DFT results

Crystal & Symmetry & Theory & Total magnetic moment per atom [μ_B/atom] \\
\hline
tetragonal PdCu$_{2}$I$_{4}$ & I4/m, #87 & r²SCAN+rVV10 & 0.00 \\
CoCl2 & I-42d & r²SCAN+rVV10 & 0.00 \\
kesterite copper zinc silicon sulfide & - & hybrid DFT (HSE06) & 0.00 \\
copper zirconium sulfide (Cu$_2$ZrS$_3$) & P-3m1, #164 & DFT (r2SCAN) & 0.00 \\